Calculated properties

formula & symmetry & system & functional & remark & result \\
\hline
Ag3O & P-31m & holes & r2SCAN with spin–orbit coupling & The undoped crystal's own electrons and holes change the coefficient by 10 μV/K or more up to 10²¹ per cm³ at 300 K, up to 10²¹ at 600 K and up to 10²¹ at 900 K, and the second set's often at heavier doping and lower temperature too. Those values, of which some even have their sign reversed, hang on the overlap, and on giving electrons and holes the same relaxation time. r2SCAN can close a real gap. HSE06 gives these bands no gap & Seebeck coefficient at 600 K and a carrier concentration of 1e+18 cm⁻³ -13 μV/K; Seebeck coefficient at 600 K and a carrier concentration of 1e+19 cm⁻³ -13 μV/K; Seebeck coefficient at 600 K and a carrier concentration of 1e+20 cm⁻³ -11 μV/K; Seebeck coefficient at 600 K and a carrier concentration of 1e+21 cm⁻³ 6 μV/K \\
triclinic PbC$_{12}$N$_{4}$H$_{10}$Cl$_{2}$ & P-1, No. 2 & electrons in the conduction band & r2SCAN with spin–orbit coupling & - & Seebeck coefficient at 600 K and a carrier concentration of 1e+18 cm⁻³ -697 μV/K; Seebeck coefficient at 600 K and a carrier concentration of 1e+19 cm⁻³ -498 μV/K; Seebeck coefficient at 600 K and a carrier concentration of 1e+20 cm⁻³ -300 μV/K; Seebeck coefficient at 600 K and a carrier concentration of 1e+21 cm⁻³ -99 μV/K \\
CaAu2GeSe4 & I222 & holes & HSE06 with spin–orbit coupling & - & Seebeck coefficient at 600 K and a carrier concentration of 1e+18 cm⁻³ 523 μV/K; Seebeck coefficient at 600 K and a carrier concentration of 1e+19 cm⁻³ 326 μV/K; Seebeck coefficient at 600 K and a carrier concentration of 1e+20 cm⁻³ 143 μV/K; Seebeck coefficient at 600 K and a carrier concentration of 1e+21 cm⁻³ 35 μV/K \\
trigonal Ca1 O2 Zn1 & P3$_{1}$21, No. 152 & electrons in the conduction band & HSE06 with spin–orbit coupling & - & Seebeck coefficient at 600 K and a carrier concentration of 1e+18 cm⁻³ -464 μV/K; Seebeck coefficient at 600 K and a carrier concentration of 1e+19 cm⁻³ -270 μV/K; Seebeck coefficient at 600 K and a carrier concentration of 1e+20 cm⁻³ -104 μV/K \\
Sn(PO4)F & Pnma & holes & r2SCAN with spin–orbit coupling & - & Seebeck coefficient at 600 K and a carrier concentration of 1e+18 cm⁻³ 798 μV/K; Seebeck coefficient at 600 K and a carrier concentration of 1e+19 cm⁻³ 600 μV/K; Seebeck coefficient at 600 K and a carrier concentration of 1e+20 cm⁻³ 401 μV/K; Seebeck coefficient at 600 K and a carrier concentration of 1e+21 cm⁻³ 199 μV/K \\
rhombohedral Ag2 O11 Ta4 & R-3c, No. 167 & p-type conduction & r2SCAN with spin–orbit coupling & The holes are so heavy that they may hop rather than move in bands, which the calculation assumes & Seebeck coefficient at 600 K and a carrier concentration of 1e+18 cm⁻³ 808 μV/K; Seebeck coefficient at 600 K and a carrier concentration of 1e+19 cm⁻³ 609 μV/K; Seebeck coefficient at 600 K and a carrier concentration of 1e+20 cm⁻³ 411 μV/K; Seebeck coefficient at 600 K and a carrier concentration of 1e+21 cm⁻³ 215 μV/K \\
Na2PtF6 & P321 & holes & HSE06 with spin–orbit coupling & The holes are so heavy that they may hop rather than move in bands, which the calculation assumes & Seebeck coefficient at 600 K and a carrier concentration of 1e+18 cm⁻³ 811 μV/K; Seebeck coefficient at 600 K and a carrier concentration of 1e+19 cm⁻³ 612 μV/K; Seebeck coefficient at 600 K and a carrier concentration of 1e+20 cm⁻³ 413 μV/K; Seebeck coefficient at 600 K and a carrier concentration of 1e+21 cm⁻³ 209 μV/K \\
monoclinic Ge1 O8 P2 Sr1 & C2/m, No. 12 & electrons in the conduction band & HSE06 with spin–orbit coupling & - & Seebeck coefficient at 600 K and a carrier concentration of 1e+18 cm⁻³ -548 μV/K; Seebeck coefficient at 600 K and a carrier concentration of 1e+19 cm⁻³ -353 μV/K; Seebeck coefficient at 600 K and a carrier concentration of 1e+20 cm⁻³ -183 μV/K; Seebeck coefficient at 600 K and a carrier concentration of 1e+21 cm⁻³ -90 μV/K \\
cubic Mg4 N12 P6 Se1 & I-43m, No. 217 & electrons in the conduction band & HSE06 with spin–orbit coupling & - & Seebeck coefficient at 600 K and a carrier concentration of 1e+18 cm⁻³ -490 μV/K; Seebeck coefficient at 600 K and a carrier concentration of 1e+19 cm⁻³ -294 μV/K; Seebeck coefficient at 600 K and a carrier concentration of 1e+20 cm⁻³ -122 μV/K \\
Nb2S9 & P-1 & electrons & r2SCAN with spin–orbit coupling & The undoped crystal's own electrons and holes change the coefficient by 10 μV/K or more up to 10¹⁸ per cm³ at 900 K, and the second set's often at heavier doping and lower temperature too. Those values hang on the gap, and on giving electrons and holes the same relaxation time. r2SCAN usually makes a gap too narrow. HSE06 gives these bands a gap of 2.04 eV & Seebeck coefficient at 600 K and a carrier concentration of 1e+18 cm⁻³ -713 μV/K; Seebeck coefficient at 600 K and a carrier concentration of 1e+19 cm⁻³ -514 μV/K; Seebeck coefficient at 600 K and a carrier concentration of 1e+20 cm⁻³ -317 μV/K; Seebeck coefficient at 600 K and a carrier concentration of 1e+21 cm⁻³ -126 μV/K \\
Ba3Te2S & P-3m1 & electrons & HSE06 with spin–orbit coupling & - & Seebeck coefficient at 600 K and a carrier concentration of 1e+18 cm⁻³ -581 μV/K; Seebeck coefficient at 600 K and a carrier concentration of 1e+19 cm⁻³ -384 μV/K; Seebeck coefficient at 600 K and a carrier concentration of 1e+20 cm⁻³ -195 μV/K; Seebeck coefficient at 600 K and a carrier concentration of 1e+21 cm⁻³ -56 μV/K \\
Ru2HfSi & Fm-3m & holes & r2SCAN with spin–orbit coupling & The undoped crystal's own electrons and holes change the coefficient by 10 μV/K or more up to 10¹⁹ per cm³ at 600 K and up to 10¹⁹ at 900 K, and the second set's often at heavier doping and lower temperature too. Those values hang on the gap, and on giving electrons and holes the same relaxation time. HSE06 gives these bands a gap of 0.80 eV & Seebeck coefficient at 600 K and a carrier concentration of 1e+18 cm⁻³ 160 μV/K; Seebeck coefficient at 600 K and a carrier concentration of 1e+19 cm⁻³ 216 μV/K; Seebeck coefficient at 600 K and a carrier concentration of 1e+20 cm⁻³ 106 μV/K \\
tetragonal Ca1 F10 Sr4 & I4/m, No. 87 & electrons in the conduction band & HSE06 with spin–orbit coupling & - & Seebeck coefficient at 600 K and a carrier concentration of 1e+18 cm⁻³ -501 μV/K; Seebeck coefficient at 600 K and a carrier concentration of 1e+19 cm⁻³ -305 μV/K; Seebeck coefficient at 600 K and a carrier concentration of 1e+20 cm⁻³ -129 μV/K \\
monoclinic Cd2 Hg1 Se3 & Cc, No. 9 & p-type conduction & r2SCAN with spin–orbit coupling & The undoped crystal's own electrons and holes change the coefficient by 10 μV/K or more up to 10¹⁸ per cm³ at 600 K and up to 10¹⁹ at 900 K, and the second set's often at heavier doping and lower temperature too. Those values, of which some even have their sign reversed, hang on the gap, and on giving electrons and holes the same relaxation time. r2SCAN usually makes a gap too narrow. HSE06 gives these bands a gap of 0.81 eV & Seebeck coefficient at 600 K and a carrier concentration of 1e+18 cm⁻³ 205 μV/K; Seebeck coefficient at 600 K and a carrier concentration of 1e+19 cm⁻³ 401 μV/K; Seebeck coefficient at 600 K and a carrier concentration of 1e+20 cm⁻³ 222 μV/K; Seebeck coefficient at 600 K and a carrier concentration of 1e+21 cm⁻³ 93 μV/K \\
cubic In1 Na1 & Fd-3m, No. 227 & p-type conduction & r2SCAN with spin–orbit coupling & The undoped crystal's own electrons and holes change the coefficient by 10 μV/K or more up to 10²¹ per cm³ at 300 K, up to 10²¹ at 600 K and up to 10²¹ at 900 K, and the second set's often at heavier doping and lower temperature too. Those values, of which some even have their sign reversed, hang on the overlap, and on giving electrons and holes the same relaxation time. r2SCAN can close a real gap. HSE06 gives these bands no gap & Seebeck coefficient at 600 K and a carrier concentration of 1e+18 cm⁻³ -24 μV/K; Seebeck coefficient at 600 K and a carrier concentration of 1e+19 cm⁻³ -24 μV/K; Seebeck coefficient at 600 K and a carrier concentration of 1e+20 cm⁻³ -22 μV/K; Seebeck coefficient at 600 K and a carrier concentration of 1e+21 cm⁻³ 11 μV/K \\
AlVO4 & P-1 & holes & r2SCAN with spin–orbit coupling & The holes are so heavy that they may hop rather than move in bands, which the calculation assumes & Seebeck coefficient at 600 K and a carrier concentration of 1e+18 cm⁻³ 753 μV/K; Seebeck coefficient at 600 K and a carrier concentration of 1e+19 cm⁻³ 555 μV/K; Seebeck coefficient at 600 K and a carrier concentration of 1e+20 cm⁻³ 356 μV/K; Seebeck coefficient at 600 K and a carrier concentration of 1e+21 cm⁻³ 158 μV/K \\
tetragonal Mg1 Sn1 Tm1 & I4/mmm, No. 139 & electrons in the conduction band & r2SCAN with spin–orbit coupling & The undoped crystal's own electrons and holes change the coefficient by 10 μV/K or more up to 10²¹ per cm³ at 300 K, up to 10²¹ at 600 K and up to 10²¹ at 900 K, and the second set's often at heavier doping and lower temperature too. Those values, of which some even have their sign reversed, hang on the overlap, and on giving electrons and holes the same relaxation time. r2SCAN can close a real gap. In the DFT code and without spin-orbit coupling, HSE06 gives these bands no gap & Seebeck coefficient at 600 K and a carrier concentration of 1e+18 cm⁻³ 4 μV/K; Seebeck coefficient at 600 K and a carrier concentration of 1e+19 cm⁻³ 4 μV/K; Seebeck coefficient at 600 K and a carrier concentration of 1e+20 cm⁻³ 4 μV/K; Seebeck coefficient at 600 K and a carrier concentration of 1e+21 cm⁻³ -2 μV/K \\
langasite-type Ba$_{3}$Zn$_{3}$(TeO$_{6}$)(PO$_{4}$)$_{2}$ & - & electrons in the conduction band & HSE06 with spin–orbit coupling & - & Seebeck coefficient at 600 K and a carrier concentration of 1e+18 cm⁻³ -497 μV/K; Seebeck coefficient at 600 K and a carrier concentration of 1e+19 cm⁻³ -301 μV/K; Seebeck coefficient at 600 K and a carrier concentration of 1e+20 cm⁻³ -127 μV/K \\
CaCO$_{3}$-IIIb & P-1, No. 2 & electrons in the conduction band & r2SCAN with spin–orbit coupling & - & Seebeck coefficient at 600 K and a carrier concentration of 1e+18 cm⁻³ -755 μV/K; Seebeck coefficient at 600 K and a carrier concentration of 1e+19 cm⁻³ -557 μV/K; Seebeck coefficient at 600 K and a carrier concentration of 1e+20 cm⁻³ -359 μV/K; Seebeck coefficient at 600 K and a carrier concentration of 1e+21 cm⁻³ -170 μV/K \\
cubic Rh2 Se4 Zn1 & Fd-3m, No. 227 & electrons in the conduction band & HSE06 with spin–orbit coupling & - & Seebeck coefficient at 600 K and a carrier concentration of 1e+18 cm⁻³ -610 μV/K; Seebeck coefficient at 600 K and a carrier concentration of 1e+19 cm⁻³ -413 μV/K; Seebeck coefficient at 600 K and a carrier concentration of 1e+20 cm⁻³ -227 μV/K; Seebeck coefficient at 600 K and a carrier concentration of 1e+21 cm⁻³ -101 μV/K \\
orthorhombic Pb1 S3 Sn1 & Pnma, No. 62 & electrons in the conduction band & HSE06 with spin–orbit coupling & - & Seebeck coefficient at 600 K and a carrier concentration of 1e+18 cm⁻³ -654 μV/K; Seebeck coefficient at 600 K and a carrier concentration of 1e+19 cm⁻³ -457 μV/K; Seebeck coefficient at 600 K and a carrier concentration of 1e+20 cm⁻³ -264 μV/K; Seebeck coefficient at 600 K and a carrier concentration of 1e+21 cm⁻³ -93 μV/K \\
Zn4InAs3 & R-3m & holes & r2SCAN with spin–orbit coupling & The undoped crystal's own electrons and holes change the coefficient by 10 μV/K or more up to 10²¹ per cm³ at 300 K, up to 10²¹ at 600 K and up to 10²¹ at 900 K, and the second set's often at heavier doping and lower temperature too. Those values, of which some even have their sign reversed, hang on the overlap, and on giving electrons and holes the same relaxation time. r2SCAN can close a real gap. HSE06 gives these bands no gap & Seebeck coefficient at 600 K and a carrier concentration of 1e+18 cm⁻³ -12 μV/K; Seebeck coefficient at 600 K and a carrier concentration of 1e+19 cm⁻³ -12 μV/K; Seebeck coefficient at 600 K and a carrier concentration of 1e+20 cm⁻³ -11 μV/K \\
triclinic Br2 Pd1 Se6 & P-1, No. 2 & p-type conduction & HSE06 with spin–orbit coupling & - & Seebeck coefficient at 600 K and a carrier concentration of 1e+18 cm⁻³ 648 μV/K; Seebeck coefficient at 600 K and a carrier concentration of 1e+19 cm⁻³ 451 μV/K; Seebeck coefficient at 600 K and a carrier concentration of 1e+20 cm⁻³ 258 μV/K; Seebeck coefficient at 600 K and a carrier concentration of 1e+21 cm⁻³ 99 μV/K \\
orthorhombic F1 H1 O1 Zn1 & Pnma, No. 62 & p-type conduction & HSE06 with spin–orbit coupling & - & Seebeck coefficient at 600 K and a carrier concentration of 1e+18 cm⁻³ 728 μV/K; Seebeck coefficient at 600 K and a carrier concentration of 1e+19 cm⁻³ 530 μV/K; Seebeck coefficient at 600 K and a carrier concentration of 1e+20 cm⁻³ 333 μV/K; Seebeck coefficient at 600 K and a carrier concentration of 1e+21 cm⁻³ 146 μV/K \\